According to DFT (r2SCAN), Mg₂B₂O (space group No. 166) has a ρ of 2.99 g/cc, a ΔE vs. competing phases of 82 meV atom⁻¹, a cohesive energy of 4.95 eV atom⁻¹ and a DOS(EF) of 0.13 per eV per atom.